With DFT (r2SCAN), we obtain for Bi1 Mg14 Si1 [No. 187] an E_above_hull of 101 meV atom⁻¹, a crystal binding energy relative to isolated atoms of 1.92 eV/atom, a N(EF) of 0.37 per eV per atom, a bare linear specific-heat coefficient γb of 14.1 mJ/(mol K²), a ρ of 2.70 g/cm^3 and a DFT+SOC formation energy of 0.017 eV/atom.
With DFT (r2SCAN), we obtain for Mg2AgIn8 [P4/mmm] an E_above_hull of 37 meV atom⁻¹, a crystal binding energy relative to isolated atoms of 2.36 eV/atom, a N(EF) of 0.40 per eV per atom, a bare linear specific-heat coefficient γb of 10.2 mJ/(mol K²) and a ρ of 6.65 g/cm^3.
Calculations on Pt3 Rb2 S4 [No. 69] with r²SCAN+rVV10 yield a phonon contribution to the entropy (T = 50 K) of 62.1 J/(mol K), a phonon contribution to the entropy (T = 100 K) of 138.6 J/(mol K), a phonon contribution to the entropy (T = 200 K) of 253.8 J/(mol K), a phonon contribution to the entropy (T = 298 K) of 333.9 J/(mol K), a phonon contribution to the entropy (T = 600 K) of 484.2 J/(mol K) and a phonon contribution to the entropy (T = 1000 K) of 596.7 J/(mol K).
Calculations on Ca3Co4As4 [I-43m] with DFT (r2SCAN) yield an E_above_hull of 77 meV atom⁻¹, a crystal binding energy relative to isolated atoms of 3.99 eV/atom, a N(EF) of 0.34 per eV per atom, a bare linear specific-heat coefficient γb of 8.8 mJ/(mol K²) and a ρ of 5.70 g/cm^3.
With PBEsol+DMFT, we obtain for MnAl6Ge2 [P-62m] an electronic specific heat coefficient Cel/T of 14.427 mJ/(mol K²).
With DFT (r2SCAN), we obtain for Ga4 La2 Pt3 Ti1 [No. 115] an E_above_hull of 60 meV atom⁻¹, a crystal binding energy relative to isolated atoms of 5.05 eV/atom, a N(EF) of 0.62 per eV per atom, a bare linear specific-heat coefficient γb of 14.6 mJ/(mol K²), a ρ of 9.99 g/cm^3 and a DFT+SOC formation energy of -0.946 eV/atom.
Calculations on Cr1 Mo1 N4 W2 [No. 174] with PBEsol+DMFT yield an electronic specific heat coefficient Cel/T of 16.248 mJ/(mol K²).
With DFT (r2SCAN), we obtain for CaAgP [P63/mmc] a S(298.15 K) of 106.11 J/(mol K).
Calculations on C3 N1 V6 [No. 146] with PBEsol+DMFT yield an electronic specific heat coefficient Cel/T of 24.33 mJ/(mol K²).
With DFT (r2SCAN), we obtain for La2NiRhSn4 [Amm2] an E_above_hull of 0.0 meV atom⁻¹, a crystal binding energy relative to isolated atoms of 4.65 eV/atom, a N(EF) of 0.46 per eV per atom, a bare linear specific-heat coefficient γb of 8.56 mJ/(mol K²), a ρ of 7.83 g/cm^3 and a DFT+SOC formation energy of -0.771 eV/atom.
With DFT (r2SCAN), we obtain for Ga5 Ru6 Sc1 [No. 65] an E_above_hull of 8 meV atom⁻¹, a crystal binding energy relative to isolated atoms of 5.08 eV/atom, a N(EF) of 0.79 per eV per atom, a bare linear specific-heat coefficient γb of 22.4 mJ/(mol K²) and a ρ of 9.93 g/cm^3.
With DFT (r2SCAN), we obtain for YWN3 [R3c] a phonon contribution to the entropy (T = 50 K) of 7.5 J/(mol K), a phonon contribution to the entropy (T = 100 K) of 27.0 J/(mol K), a phonon contribution to the entropy (T = 200 K) of 67.0 J/(mol K), a phonon contribution to the entropy (T = 298 K) of 100.5 J/(mol K), a phonon contribution to the entropy (T = 600 K) of 174.0 J/(mol K) and a phonon contribution to the entropy (T = 1000 K) of 234.5 J/(mol K).